Bi1 Cl6 Li1 Pb1 (P-31c) / r2SCAN+rVV10 / absolute value of eQV_zz/h at the chlorine nucleus: 18.5 MHz / highest-frequency Cl NQR line: 10.1 MHz